## polar orthorhombic HfO2 (space group #29), scandium–titanium defect pair (Sc(Hf)–Ti(Hf))
PBE0 results
acceptor level (0/1−) above E_v: 1.11 eV
double acceptor level (1−/2−) above E_v: 4.34 eV
triple acceptor level (2−/3−) above E_v: 5.83 eV

## orthorhombic Si2(CN2)N2 (space group #41), molybdenum in an interstitial position
DD-RSH-CAM results
triple donor level (3+/2+) above E_v: 1.77 eV
triple donor level (3+/2+) below E_c: 5.69 eV

## zinc blende InP (space group #216), carbon–magnesium defect pair (C(P)–Mg(In))
DFT-r2SCAN results
double acceptor level (1−/2−) above E_v: 0.25 eV

## orthorhombic LaCuHf2N4 (space group #63), zirconium on the lanthanum site
r2SCAN with HSE06 band edges results
remark: further charges may be stable
donor level (1+/0) above E_v: 1.00 eV
donor level (1+/0) below E_c: 0.00 eV

## bixbyite In2O3 (space group #206), carbon–fluorine defect pair (C(O)–F(i))
DFT-r2SCAN results
remark: C_O–F_i(+3) can rearrange into a lower defect; C_O–F_i(+3) may not be converged; C_O–F_i(+2) can rearrange into a lower defect
triple donor level (3+/2+) above E_v: 1.27 eV

## monoclinic Mg6Se5S (space group #12), vanadium on the magnesium site, lattice site 4i, frac. coords [0.26, 0, 0.75]
DFT-HSE06 results
donor level (1+/0) above E_v: 0.84 eV
donor level (1+/0) below E_c: 1.94 eV

## cubic Hf3GeO8 (space group #215), chromium on the hafnium site
r2SCAN with HSE06 band edges results
transition level (2−/4−) above E_v: 5.59 eV

## orthorhombic CaSnO3 (space group #62), oxygen vacancy, Wyckoff 8d, x = 0.2, y = 0.55, z = 0.7
r2SCAN with HSE06 band edges results
double donor level (2+/1+) above E_v: 2.86 eV
double donor level (2+/1+) below E_c: 1.32 eV
donor level (1+/0) above E_v: 2.99 eV
donor level (1+/0) below E_c: 1.20 eV

## tetragonal SiO2 (space group #122), aluminum on the silicon site
DD-RSH-CAM results
remark: further charges may be stable
acceptor level (0/1−) above E_v: 4.19 eV
acceptor level (0/1−) below E_c: 7.07 eV

## rhombohedral RbYO2 (space group #166), hydrogen in an interstitial position
r2SCAN with HSE06 band edges results
transition level (1+/1−) above E_v: 3.64 eV
transition level (1+/1−) below E_c: 1.52 eV

## Ba2TiSnO6 (space group Fm-3m), Ti vacancy
r2SCAN with HSE06 band edges results
donor level (1+/0) above E_v: 1.23 eV
donor level (1+/0) below E_c: 3.26 eV
transition level (0/4−) above E_v: 1.43 eV
transition level (0/4−) below E_c: 3.06 eV

## trigonal RbMgAsI6 (space group #149), iodine vacancy
r2SCAN+rVV10 with HSE06 band edges results
donor level (1+/0) above E_v: 1.55 eV
donor level (1+/0) below E_c: 1.67 eV
acceptor level (0/1−) above E_v: 2.29 eV
acceptor level (0/1−) below E_c: 0.92 eV